r2SCAN+rVV10 predicts that cubic LiRb2PCl6 (Fm-3m) has a conventional cell volume of 969.6 Å³ and a number of formula units Z of 4.
PBE gives TaIrBe (Pnma) a unit cell volume of 162.0 Å³ and a number of atoms in the cell of 12.
r2SCAN+rVV10 gives La6NSe3S2 (C2/m) a unit cell volume of 610.6 Å³, a number of atoms in the cell of 24 and a volume per atom of 25.44 Å³.
HSEsol predicts that cubic PdNa2H6 (Fm-3m) has a unit cell volume (Z = 4) of 380.2 Å³ and a volume per atom of 10.56 Å³.